crystal, space group, functional, formation energy [eV atom⁻¹], measured
La11Fe4Ge6, C2/m, DFT-r2SCAN, -0.57, -
LiMgScSe2Te, #160, DFT-r2SCAN, -1.53, -
MnPt3Co2, Pmm2, DFT-PBEsol, -0.03, -
BCuO2, #122, optB88-vdW, -1.68, -
molybdomenite (lead(II) selenite), -, DFT-r2SCAN, -1.12, "formation enthalpy -537.6 kJ/mol (monoclinic, 298 K)"
Cd4STe3, #8, PET-OMat-S (machine-learned potential), -0.49, -
RuCuSb6, C2/m, r²SCAN+rVV10, -0.07, -
β-GaS, P63/mmc, rVV10, -0.67, "formation enthalpy -46.4 kcal/mol (298 K, combustion calorimetry)"